Simulation summary

According to PBEsol, GaAl₂N₃ (space group P3m1, #156) has a softest optical mode frequency at q = 0 (negative if unstable) of 144.6 cm^-1, a direction-averaged CLTE at room temperature of 3.261 ×10⁻⁶ K⁻¹, a linear thermal expansion coefficient perpendicular to the c axis at room temperature of 3.222 ×10⁻⁶ K⁻¹, a CTE ∥ c at room temperature of 3.339 ×10⁻⁶ K⁻¹, a heat-capacity-weighted average of the mode Grüneisen parameters at room temperature of 0.778 and an isobaric heat capacity Cp at room temperature of 96.96 J/(mol K).